[r²SCAN+D4] SiSe2 (silicon diselenide) (space group C2/c): net spin moment = 0.00 μB/atom
[PBEsol] CdMnTe2 (cadmium manganese telluride) (space group Cm), (001) in-plane biaxial strain of +2%, no out-of-plane cell relaxation (remark: doubtful): directionally averaged hole effective mass (harmonic mean) = 0.355 m₀
[r²SCAN + spin-orbit coupling] Bi1 Cu1 P2 Se6 (space group R-3) (remark: The undoped crystal's own electrons and holes change the coefficient by 10 μV/K or more up to 10¹⁸ per cm³ at 900 K, and the second set's often at heavier doping and lower temperature too. Those values hang on the gap, and on giving electrons and holes the same relaxation time. r2SCAN usually makes a gap too narrow): intrinsic Seebeck coefficient at 900 K with DOS scattering = -620 uV/K
[r2SCAN] TmCuPb intermetallic (space group P63mc): lead 6p occupation number per atom = 3.3, occupied Pb 6p band center relative to the Fermi level = -2.90 eV
[PBEsol] Na4BaP2 (sodium barium phosphide) (space group R-3m): lowest zone-centre optic mode frequency (negative when imaginary) = 67.03 cm-1
[r2SCAN] CeHf3O8 (space group P-1): square root of the a-axis mean-square displacement of Ce at 298 K = 0.062 angstrom, root-mean-square displacement of cerium atoms along b at 298 K = 0.063 angstrom, √⟨u_c²⟩ of Ce at 298 K = 0.060 angstrom, square root of the a-axis mean-square displacement of Hf at 298 K = 0.060 angstrom, root-mean-square displacement of hafnium atoms along b at 298 K = 0.061 angstrom, √⟨u_c²⟩ of Hf at 298 K = 0.059 angstrom
[r2SCAN] Zr2Pd2InBi intermetallic (space group I-42d), 600 K: κL ∥ a (within one 100 nm grain) = 2.3 W/(m K), κL ∥ b (within one 100 nm grain) = 2.3 W/(m K), c-axis κph within one 100 nm crystallite = 2.2 W/(m K)
[r2SCAN] Ta12O29 (tantalum oxide) (space group C2/m), (100) surface, terminated by half a plane of O, with Ta, O (out of TaO), half a plane of O, Ta (out of TaO), O, O, half a plane of O and Ta beneath: specific surface energy = 1.18 J/m^2
[r2SCAN] Tl2BaGeTe4 (space group P-421c): mass per unit volume = 6.54 g/cc, energy above the convex hull of competing phases = 14 meV per atom, cohesive energy = 3.11 eV atom⁻¹
[r²SCAN with HSE06 band edges] Ag2MgSnS4 (silver magnesium tin sulfide) (space group P-42m), substitutional Sr impurity at the Ag site (Sr_Ag), at the allowed chemical potentials that minimize its formation energy (remark: further charges may be stable): formation energy (EF = Eg/2) = 1.04 eV
[r2SCAN] La2ZnRhO6 (lanthanum zinc rhodium oxide) (space group P21/c): heat of formation = -2.50 eV atom⁻¹
[r2SCAN] Rb2Pd3Se4 (rubidium palladium selenide) (space group Fddd): shear modulus G = 9 GPa, modulus of elasticity in tension = 25 GPa
[r2SCAN] Al4 Ge1 O8 (space group C2/m), 600 K: κL ∥ a (within one 100 nm grain) = 5.4 W/(m K), κL ∥ b (within one 100 nm grain) = 15 W/(m K), c-axis κph within one 100 nm crystallite = 6.2 W/(m K)
[r²SCAN+rVV10 with HSE06 band edges] Sr4SbAsO (space group I4mm), interstitial H, in the growth that favours it most: formation energy (charge +1, Fermi level at VBM) = 0.41 eV, formation energy (charge -1, Fermi level at VBM) = 2.02 eV
[r²SCAN+rVV10] C12H26N8O10Pt (space group P-1): B/G = 2.11, compressional wave velocity = 3.61 km/s, transverse speed of sound = 1.95 km/s, average acoustic velocity = 2.17 km/s, Debye temperature (ΘD) = 313 K, minimum lattice contribution to the thermal conductivity = 0.98 W/(m K)
[r2SCAN] YP2 (yttrium phosphide) (space group P21/c): average atomic basin volume of yttrium from Bader analysis = 14.7 Å^3, average atomic basin volume of phosphorus from Bader analysis = 22.4 Å^3
[r2SCAN] FeNi5 intermetallic (space group C2/m): elastic tensor component C46 = -41.0 GPa
[HSE06 + spin-orbit coupling] Ge1 S1 Se3 Zr1 (space group Cmc21), n-type carriers: Seebeck coefficient S at T = 600 K and doping concentration 1e+18 cm⁻³ = -634 uV/K, Seebeck coefficient S at T = 600 K and doping concentration 1e+19 cm⁻³ = -436 uV/K, Seebeck coefficient S at T = 600 K and doping concentration 1e+20 cm⁻³ = -247 uV/K, Seebeck coefficient S at T = 600 K and doping concentration 1e+21 cm⁻³ = -81 uV/K
[r²SCAN+U] Rb2La2PuO6 (space group C2/m): rubidium 4p occupation number per atom = 5.9, occupied Rb 4p band centre relative to the VBM = -10.95 eV, lanthanum 5d occupation number per atom = 1.2, occupied La 5d band centre relative to the VBM = -2.65 eV, lanthanum 4f occupation number per atom = 0.2, occupied La 4f band centre relative to the VBM = -1.78 eV
[r²SCAN+rVV10] Cl9 Nd7 S6 (space group P2/c), (100) surface, terminated by half a plane of Cl, with Cl and Nd beneath, from the bulk band edges (remark: 4f levels left out): surface ionization potential (IP) = 5.46 eV
[r2SCAN] Mg5IrAu intermetallic (space group P4/mmm): N(EF) including spin-orbit coupling = 0.36 per eV per atom
[r2SCAN] Ta2B on Si(110): interface energy = 1.15 J/m^2
[r2SCAN] Cl1 F4 K5 (space group R-3m): convex hull distance ΔE_hull = 27 meV per atom, cohesive energy = 3.67 eV atom⁻¹, mass per unit volume = 2.44 g/cc
[r2SCAN] Cs2LiIrF6 (space group Fm-3m): calculated smallest valence-to-conduction band separation at the same k-point = 2.77 eV, calculated band gap including spin-orbit coupling = 2.48 eV